Within r2SCAN+rVV10, RbAgSe in P-6m2 is found to have a ⟨q_Bader⟩(Rb) of 0.78 e, a ⟨q_Bader⟩(Ag) of 0.13 e and a ⟨q_Bader⟩(Se) of -0.91 e. Within r²SCAN, Zr4CNS2 in P-3m1 is found to have a computed band gap of 0.0 eV. LaTaN3 in Cm (absolute temperature 600 K) was studied in r²SCAN, where its phonon frequency below which 50% of the heat is carried for a grain size of 100 nm equals 76 cm⁻¹ and its phonon frequency below which 90% of the heat is carried for a grain size of 100 nm equals 339 cm⁻¹. Within r²SCAN, Ba2Pt6GaAl in R-3m is found to have a DOS at the Fermi level of 0.18 per eV per atom.